{"compound": "barium iridium nickel silicide BaIrNiSi2", "space_group": "I-4m2, tetragonal", "system": "substitutional silver on the iridium site, 1 out of 5", "method": "vdW-DF", "remark": "doubtful: it includes the strain energy of another functional's geometry", "substitution energy E_sub [eV]": 1.95}
{"compound": "La2Si3O9", "space_group": "P6_3/m, hexagonal", "system": "for T = 600 K", "method": "DFT (r2SCAN)", "third-order force as a percentage of the second-order force for classical thermal displacements": 19, "percent of heat-carrying phonon scattering due to four-phonon processes": 23, "coherence contribution to lattice thermal conductivity in percent": 31}